DFT results

Formula	Symmetry	Method	Result
GePt4Si3	Pm	HSE06	volume of the unit cell 122.1 Å³; number of formula units Z 1
BiO3Rb	Pm-3m	MACE-MPA-0 (machine-learned potential)	volume of the unit cell 82.89 Å³; number of formula units Z 1
RbKAs2F8	C2	SevenNet-l3i5 (machine-learned potential)	volume of the unit cell 463.0 Å³; number of formula units Z 2; volume per atom 19.29 Å³
Mg2GeO4	Fddd	rigid-ion Morse (force field)	volume of the unit cell 659.1 Å³; number of atoms in the cell 56
Sc2GaAlN4	P3m1	PBEsol	volume of the unit cell 99.94 Å³; number of formula units Z 1
Hg5K6O8	C2/m	r²SCAN	volume of the unit cell (Z = 2) 812.8 Å³; volume per atom 21.39 Å³
scheelite-type cesium pertechnetate	-	r²SCAN	volume of the unit cell 510.7 Å³; number of formula units Z 4; volume per atom 21.28 Å³
AlNb2W3	R-3m	PET-OMat-S (machine-learned potential)	volume of the unit cell (hexagonal axes) 309.1 Å³; number of formula units Z 3
Ni	Fm-3m	PBE	volume of the unit cell (4 atoms) 44.18 Å³; volume per atom 11.04 Å³
Ba3La2Sb4	P21/c	r²SCAN	volume of the unit cell (18 atoms) 685.1 Å³; volume per atom 38.06 Å³
NbPd9V2	I4/mmm	r²SCAN	volume of the unit cell (Z = 2) 354.7 Å³
Ca9OSn3	P4/mmm	r²SCAN	volume of the unit cell (Z = 1) 360.9 Å³; volume per atom 27.76 Å³